Computed values

Mo4Co3 (space group P6/mmm) / HSE06 / unit-cell volume 90.37 Å³ / number of formula units Z 1 / volume per atom 12.91 Å³